Calculated properties

When LaFe2Al9 (space group I41/amd, #141) is calculated with r²SCAN, the E_hull is 28 meV/atom, the cohesion energy is 4.09 eV/atom, the DOS at the Fermi level is 0.47 per eV per atom, the Sommerfeld parameter γ from the bare DOS at EF is 13.4 mJ/(mol K²) and the crystallographic density Dx is 4.21 g/cm^3.
When HfAgZn14 (space group Amm2, #38) is calculated with r²SCAN, the E_hull is 77 meV/atom, the cohesion energy is 1.89 eV/atom, the DOS at the Fermi level is 0.24 per eV per atom, the Sommerfeld parameter γ from the bare DOS at EF is 9.0 mJ/(mol K²), the crystallographic density Dx is 8.23 g/cm^3 and the energy of formation including the spin-orbit interaction is -0.021 eV/atom.
When Y5TiAs6 (space group C2/m, #12) is calculated with r²SCAN, the E_hull is 65 meV/atom, the cohesion energy is 5.17 eV/atom, the DOS at the Fermi level is 0.25 per eV per atom, the Sommerfeld parameter γ from the bare DOS at EF is 7.1 mJ/(mol K²) and the crystallographic density Dx is 5.60 g/cm^3.
We ran r²SCAN on Y2RhPd3Ge4 (space group P-4m2, #115) and found that its E_hull is 46 meV/atom, its cohesion energy is 4.97 eV/atom, its DOS at the Fermi level is 0.52 per eV per atom, its Sommerfeld parameter γ from the bare DOS at EF is 12.3 mJ/(mol K²) and its crystallographic density Dx is 8.21 g/cm^3.
We ran r²SCAN on Sr2RhIrIn4 (space group Amm2, #38) and found that its E_hull is 1 meV/atom, its cohesion energy is 3.78 eV/atom, its DOS at the Fermi level is 0.49 per eV per atom, its Sommerfeld parameter γ from the bare DOS at EF is 9.12 mJ/(mol K²), its crystallographic density Dx is 7.98 g/cm^3 and its energy of formation including the spin-orbit interaction is -0.560 eV/atom.
When CoRh6Ga (space group C2/m) is calculated with r²SCAN, the E_hull is 32 meV/atom, the cohesion energy is 5.19 eV/atom, the DOS at the Fermi level is 0.73 per eV per atom, the Sommerfeld parameter γ from the bare DOS at EF is 13.76 mJ/(mol K²) and the crystallographic density Dx is 11.49 g/cm^3.
When MnCu2Zn8 (space group P-1, #2) is calculated with r²SCAN, the E_hull is 61 meV/atom, the cohesion energy is 2.11 eV/atom, the DOS at the Fermi level is 0.29 per eV per atom, the Sommerfeld parameter γ from the bare DOS at EF is 7.6 mJ/(mol K²) and the crystallographic density Dx is 7.93 g/cm^3.
When SrTi2Sb2O (space group P4/mmm, #123) is calculated with r²SCAN, the E_hull is 0.0 meV/atom, the cohesion energy is 4.71 eV/atom, the DOS at the Fermi level is 0.10 per eV per atom, the Sommerfeld parameter γ from the bare DOS at EF is 1.44 mJ/(mol K²), the crystallographic density Dx is 5.53 g/cm^3 and the energy of formation including the spin-orbit interaction is -1.526 eV/atom.
When ScNi9Al2 (space group P4/mmm) is calculated with r²SCAN, the E_hull is 12 meV/atom, the cohesion energy is 4.83 eV/atom, the DOS at the Fermi level is 0.59 per eV per atom, the Sommerfeld parameter γ from the bare DOS at EF is 16.8 mJ/(mol K²) and the crystallographic density Dx is 7.60 g/cm^3.
When AgPdSe2 (space group R-3m, #166) is calculated with r²SCAN, the E_hull is 54 meV/atom, the cohesion energy is 3.23 eV/atom, the DOS at the Fermi level is 0.45 per eV per atom, the Sommerfeld parameter γ from the bare DOS at EF is 4.28 mJ/(mol K²) and the crystallographic density Dx is 7.90 g/cm^3.
When Y2MgIr4Ga3 (space group P-4m2, #115) is calculated with r²SCAN, the E_hull is 38 meV/atom, the cohesion energy is 5.44 eV/atom, the DOS at the Fermi level is 0.42 per eV per atom, the Sommerfeld parameter γ from the bare DOS at EF is 10.0 mJ/(mol K²), the crystallographic density Dx is 10.78 g/cm^3 and the energy of formation including the spin-orbit interaction is -0.727 eV/atom.
When YPd4Au (space group F-43m, #216) is calculated with r²SCAN, the E_hull is 24 meV/atom, the cohesion energy is 4.60 eV/atom, the DOS at the Fermi level is 0.50 per eV per atom, the Sommerfeld parameter γ from the bare DOS at EF is 7.08 mJ/(mol K²), the crystallographic density Dx is 11.35 g/cm^3 and the energy of formation including the spin-orbit interaction is -0.607 eV/atom.